Computed values

NiHPO4·H2O [Cmc21] was studied in r2SCAN+U, where its calculated density equals 2.83 g cm⁻³ and its decomposition energy (negative if stable) equals 11 meV/atom. Measurements on unstrained MoGe2 (phase not stated) find a band gap of 0 eV (metallic, no gap). Within DFT (LDA), beta-MoGe2 [I4/mmm, No. 139] (+1.2% shear strain between [100] and [001]) is found to have a computed energy gap of 0.00 eV. Within PET-OMAD-S (machine-learned potential), CaCu5-type YCu5 [P6/mmm, No. 191] is found to have a Voigt–Reuss–Hill shear modulus of 45.94 GPa, an E_Hill of 121.4 GPa, a C11 of 169.5 GPa, a C12 of 81.55 GPa, a C13 of 80.53 GPa and a C33 of 194.1 GPa. vacancy-ordered double perovskite Rb2SnCl6 was studied in DFT-r2SCAN, where its ε_∞ (r2SCAN) equals 2.74.